DFT results

Calculations on ZrMnFe (Imma) with r2SCAN yield a saturation magnetization of 0.92 T and a spin polarisation P(E$_{F}$) of -20 %. With r2SCAN, we obtain for La$_{2}$O$_{2}$(SO$_{4}$) (C2/c) (for T = 600 K) a median mean free path of heat carriers of 5.8 nm, a thermal-conductivity-weighted median phonon group velocity of 2.5 km s⁻¹ and a median lifetime of heat-carrying phonons of 2.6 ps. Calculations on Nb4MoCo3 (P4/mmm) with PBEsol yield a mean atomic volume of 14.4 A^3/atom. Calculations on Ba$_{8}$P$_{5}$I (I$\bar{4}$) with r²SCAN+rVV10 shifted to the HSE06 gap yield an ordinary refractive index at 589 nm of 3.56 and a refractive index along the c axis at 589 nm of 3.55. With r²SCAN+rVV10, we obtain for SrLa$_{2}$P (R3m) a density of electronic states at ε$_{F}$ of 0.31 per eV per atom. With r2SCAN, we obtain for Al2IrGd (Cmcm) a fraction of the positive contribution to thermal expansion canceled by modes with negative Grüneisen parameters at 300 K (r2SCAN) of 0.00 % and an α$_{V}$/3 at 300 K (r2SCAN, full QHA) of 8.6 10⁻⁶/K. Calculations on TaVNi6 (Cmmm) (+2% uniaxial strain along [100]) with PBEsol yield a lowest optical-branch frequency at the BZ center (negative for an imaginary mode) of 111.3 cm⁻¹. With r²SCAN+rVV10 with HSE06 band edges, we obtain for Pm-3m LaAlO3(110) on F-43m LiAlGe(110) a ΔE$_{v}$ (film relative to the substrate) of -4.07 eV and a ΔE$_{c}$ (film relative to the substrate) of 0.48 eV.